Computed values

formula	space group	theory	remark	net moment [μB per formula unit]
HfNi₃H₄	No. 26	DFT (r2SCAN)	-	0.00
CsCuO	No. 63	hybrid DFT (HSE06)	-	0.00
Ti₇C₆	No. 2	DFT (r2SCAN)	-	0.00
FeAu₃Zn₂	No. 164	DFT-PBE	-	0.00
iron monosilicide	No. 191	DFT-PBEsol	other calculations of this phase find no net moment	1.15
VSeTe	No. 156	hybrid DFT (HSE06)	-	1.52
Nb₂TcOs	No. 225	DFT (r2SCAN)	-	0.00
Ba₂TiSe₄	No. 11	HSEsol	-	0.00
RbAgZrS₃	No. 63	DFT (r2SCAN)	-	0.00
TiVPtS₆	No. 8	HSE06+D3(BJ)	another spin order may be lower	1.00
Ti₂MoN₃	No. 164	DFT (r2SCAN)	-	0.00
AgInV₂O₆	No. 123	DFT-PBE	doubtful; another spin order may be lower	0.62
Sr₄NiRe₂O₁₂	No. 166	r2SCAN+U	the magnetic order is undecided	2.00
Tl₄PbU₃O₁₂	No. 229	DFT (r2SCAN)	-	0.00
BaSr₁₅	No. 123	DFT (r2SCAN)	-	2.92
molybdic anhydride	No. 161	DFT (r2SCAN)	-	0.00